Simulation summary

Calculations on Lu8Te (P-62m) with r²SCAN yield a cell volume V (Z = 1) of 255.7 Å³ and a volume per atom of 28.41 Å³.
With PET-OMat-S (machine-learned potential), we obtain for HfTiO4 (I-4m2) a volume of the conventional unit cell of 155.2 Å³ and a number of atoms in the cell of 12.
Calculations on C14 HfAl2 with r²SCAN yield a unit cell volume (Z = 4) of 205.0 Å³.
With r²SCAN, we obtain for Ta3Pt5 (Cmmm) a volume of the conventional unit cell of 255.1 Å³, a number of formula units Z of 2 and a volume per atom of 15.94 Å³.
With rVV10, we obtain for TiWSeTe3 (P3m1) a volume of the conventional unit cell (Z = 1) of 156.2 Å³ and a volume per atom of 26.04 Å³.
With r2SCAN+D4, we obtain for Sr2CaGaN3 (P4/mmm) a volume of the conventional unit cell of 127.6 Å³, a number of formula units Z of 1 and a volume per atom of 18.23 Å³.
Calculations on GeSi2C3 (P3m1) with MACE-MPA-0 (machine-learned potential) yield a unit-cell volume of 133.7 Å³ and a number of formula units Z of 2.
With r2SCANh, we obtain for Ga2Si2O7 (P21/c) a unit cell volume of 239.1 Å³ and a number of atoms in the cell of 22.
With PET-OMat-S (machine-learned potential), we obtain for CrVF6 (R-3) a unit cell volume (hexagonal axes) of 318.6 Å³, a number of atoms in the cell of 24 and a volume per atom of 13.27 Å³.
Calculations on Bi3InS6 (R3m) with rev-vdW-DF2 yield a volume of the unit cell (hexagonal axes, 30 atoms) of 753.9 Å³.
With HSE06+D3, we obtain for Sm2Ti2O5S2 (I4/mmm) a unit cell volume of 324.5 Å³ and a number of formula units Z of 2.
With r²SCAN, we obtain for Mg4Cu3As4 (P-42m) a conventional cell volume of 190.6 Å³ and a number of atoms in the cell of 11.
With r²SCAN, we obtain for RbLiSi2Te3 (R3c) a unit cell volume (hexagonal axes, 42 atoms) of 1419 Å³.
With PBE+D3(BJ), we obtain for As4SSe3I4 (Pm) a unit-cell volume (Z = 1) of 331.8 Å³.
Calculations on ThOBr (R-3m) with r2SCAN+rVV10 yield a unit cell volume (hexagonal axes, Z = 6) of 425.9 Å³.
With HSE06+D3, we obtain for Ba3V4O13 (C2/c) a cell volume of 1306 Å³ and a number of formula units Z of 4.